First-principles data

Task: estimate the r2SCAN+rVV10 result for Tl2PuBr6 (P-31m).
Answer: density 5.45 g/cm³, energy above competing phases 54 meV/atom and cohesive energy 3.21 eV/atom

Task: estimate the r²SCAN result for ZnEuGe (P63/mmc).
Answer: density 7.06 g/cm³, energy above competing phases -76 meV/atom, cohesive energy 3.18 eV/atom and states at Fermi level 0.52 per eV per atom